Computed values

r²SCAN run on tetragonal Sr2NbMoO6 (P4/mbm) finished: volumetric mass density = 5.92 g cm⁻³, ΔE vs. competing phases = 15 meV/atom, atomisation energy per atom = 6.17 eV/atom, DOS at EF = 0.12 per eV per atom
r2SCAN+U run on CsMnPO3F3 (C2221) finished: E above hull = 7 meV/atom, volumetric mass density = 3.77 g cm⁻³
PBEsol run on rhombohedral KMg2Cd2As3 (R-3m) finished: lowest optical-branch frequency at the BZ center (negative for an imaginary mode) = 43.96 cm⁻¹, average lattice thermal conductivity at 300 K = 1.686 W m⁻¹ K⁻¹, κL perpendicular to c at 300 K = 2.106 W m⁻¹ K⁻¹, phonon thermal conductivity along the c-axis at 300 K = 0.846 W m⁻¹ K⁻¹, orientation-averaged phonon thermal conductivity at 300 K for isotopically pure material = 1.696 W m⁻¹ K⁻¹
r2SCAN + spin-orbit coupling run on tetragonal Ni5Rh2Cu (I4/mmm) finished: orbital magnetic moment of copper with spins along c = 0.002 Bohr magnetons, Cu orbital moment for magnetization along the a axis = 0.002 Bohr magnetons
DD-r2SCANH with spin-orbit coupling run on tetragonal K2ZnSiTe4 (I-42m) finished: Eg^dir − Eg (DD-r2SCANH) = 0.31 eV
r2SCAN+rVV10 run on orthorhombic BaMn2Se3 (Cmcm) finished: net magnetization = 0.00 μB per atom
OFR2 run on HfS3 (P21/m), Ce substituting for Hf, 1 in 12 (remark: doubtful: it includes the strain energy of another functional's geometry) finished: substitution energy E_sub = -0.31 eV
r2SCAN+rVV10 run on TeO2/BiTeBr bilayer finished: areal binding energy = 11.5 meV Å⁻², interlayer distance = 3.09 Å, interfacial dipole shift = -0.0103 eV